DFT results

## BaKNbO4 [C2/m, no. 12], compare: mixture
RPBE against the same mixture results
ΔE_RPBE vs. competing-phase mixture: -42 meV per atom

## P2Sc [P21/c, no. 14], compare: mixture
RPBE against the same mixture results
ΔE_RPBE vs. competing-phase mixture: 85 meV per atom